First-principles data

Ga₂HfPt₄Y [P-6m2] by DFT-PBEsol → volume of the conventional unit cell (Z = 1) 140.4 Å³, volume per atom 17.55 Å³
NbTi₅ [P2/m] by DFT-PBEsol (remark: doubtful: it relaxed to a cell whose proportions differ from the given one's by over 8%) → volume of the conventional unit cell (Z = 1) 101.0 Å³, volume per atom 16.83 Å³
Ti2CuGe [P4/mmm] by optPBE-vdW → volume of the conventional unit cell (4 atoms) 60.32 Å³, volume per atom 15.08 Å³
CuRu₃ [P4/mmm] by DFT-PBE → volume of the conventional unit cell (Z = 1) 53.61 Å³
fluorite-type MgF2 [Fm-3m] by DFT (r2SCAN) → volume of the conventional unit cell 119.3 Å³, number of atoms in the cell 12
Al₂B₃In₃P₈ [P222] by DFT (r2SCAN) → volume of the conventional unit cell (Z = 1) 296.6 Å³
Cd₂SSe [P4/mmm] by DFT (LDA) → volume of the conventional unit cell (4 atoms) 82.86 Å³
BaGe₂ [P6/mmm] by DFT (r2SCAN) → volume of the conventional unit cell 85.02 Å³, number of atoms in the cell 3